Within r2SCAN+U, KVO2 (space group #122) is found to have a net spin moment of 0.5 μB/atom. Within DFT (PBEsol), LaPd2Pb (space group #123) is found to have a S-wave velocity of the polycrystalline material of 1.364 km s⁻¹ and a Debye temperature derived from elastic moduli of 165.4 K. Within WC, Rb2IF (space group P4/mmm) (remark: doubtful: it includes the strain energy of another functional's geometry) is found to have a ΔE_mix vs. Fm-3m RbI and Fm-3m RbF of 234.3 meV per atom. antifluorite disodium selenide (biaxially strained by +3% in the (001) plane, cell otherwise fixed) was studied in DFT (PBEsol), where its computed VBM–CBM gap equals 1.8 eV. Within DFT (PBEsol), AlBAs2 (space group #115) is found to have a bulk modulus B0 of 96 GPa. CsCr5Se8 (space group #71) was studied in DFT (r2SCAN), where its largest site-resolved magnetic moment equals 2.94 μ_B, its volume magnetization μ0M equals 0.00 T and its E(lowest non-FM order) − E(FM) equals -3 meV per magnetic atom. Within r2SCAN+U, LiMn3O6 (space group #10) is found to have a crystal density of 4.24 g cm⁻³. Zr2Be (space group I4/mcm) was studied in anisotropic Eliashberg theory in PBEsol, where its critical temperature within the anisotropic Migdal–Eliashberg formalism equals 8.6 K. β-NaFeO2-type lithium selenogallate was studied in hybrid DFT (HSE06), where its computed direct band gap equals 3.21 eV. When LiGaSe2 (Pna21) is measured, the band gap is 3.57 eV. Within r2SCAN+U+rVV10, AgMnTiI6 (space group #149) is found to have a formation energy from the elements of -0.7 eV atom⁻¹. Zr2HIBr5 (space group Pm) was studied in optB86b-vdW, where its net spin moment equals 0.0 μB/atom. Within r2SCAN+U, Rb2InCrCl6 (space group P21/c) is found to have a net spin moment of 0.0 μB/atom.